- Mg-Au-Ga compound MgAu5Ga (#123): r2SCAN meta-GGA electrons per atom (filled shells, Au 5d) 9.7, band centre from the Fermi level (filled shells, Au 5d) -4.84 eV, electrons per atom (filled shells, Ga 4s) 1.3, band centre from the Fermi level (filled shells, Ga 4s) -7.45 eV, electrons per atom (filled shells, Ga 4p) 2.7, band centre from the Fermi level (filled shells, Ga 4p) -4.21 eV
- calcium cobalt oxide Ca4CoO6 (#167): r2SCAN+U electrons per atom (filled shells, Co 3d) 7.0, band centre from the valence band top (filled shells, Co 3d) -3.34 eV, electrons per atom (filled shells, O 2p) 5.2, band centre from the valence band top (filled shells, O 2p) -1.79 eV
- Y2Ni2Si2C (#12): r2SCAN meta-GGA electrons per atom (filled shells, Y 4d) 2.2, electrons per atom (filled shells, Ni 3d) 8.8, band centre from the Fermi level (filled shells, Ni 3d) -2.77 eV, electrons per atom (filled shells, Si 3p) 3.0, band centre from the Fermi level (filled shells, Si 3p) -3.36 eV, electrons per atom (filled shells, C 2p) 3.3
- La-Pt-Ga compound La2PtGa7 (#99): r2SCAN meta-GGA electrons per atom (filled shells, La 5d) 2.1, band centre from the Fermi level (filled shells, La 5d) -2.65 eV, electrons per atom (filled shells, La 4f) 0.2, band centre from the Fermi level (filled shells, La 4f) -1.65 eV, electrons per atom (filled shells, Pt 5d) 8.9, band centre from the Fermi level (filled shells, Pt 5d) -3.80 eV
- AuIn2S3Cl (#166): r2SCAN meta-GGA electrons per atom (filled shells, Au 5d) 9.6, band centre from the valence band top (filled shells, Au 5d) -2.76 eV, electrons per atom (filled shells, In 5s) 0.9, band centre from the valence band top (filled shells, In 5s) -6.16 eV, electrons per atom (filled shells, In 5p) 1.5, electrons per atom (filled shells, S 3p) 4.7
- Y4CoAg (C2/c): r2SCAN meta-GGA electrons per atom (filled shells, Y 4d) 2.1, band centre from the Fermi level (filled shells, Y 4d) -1.40 eV, electrons per atom (filled shells, Co 3d) 7.9, band centre from the Fermi level (filled shells, Co 3d) -1.90 eV, electrons per atom (filled shells, Ag 4d) 9.7, band centre from the Fermi level (filled shells, Ag 4d) -5.17 eV
- La-Rh-Pt compound La2RhPt (#11): r2SCAN meta-GGA electrons per atom (filled shells, La 5d) 2.1, band centre from the Fermi level (filled shells, La 5d) -2.52 eV, electrons per atom (filled shells, La 4f) 0.2, band centre from the Fermi level (filled shells, La 4f) -2.16 eV, electrons per atom (filled shells, Rh 4d) 8.4, band centre from the Fermi level (filled shells, Rh 4d) -2.16 eV
- zinc chromium protactinium oxide Zn3Cr4PaO12 (#204): r2SCAN+U electrons per atom (filled shells, Pa 5f) 1.4, band centre from the Fermi level (filled shells, Pa 5f) -3.03 eV, electrons per atom (filled shells, O 2p) 5.0, band centre from the Fermi level (filled shells, O 2p) -3.79 eV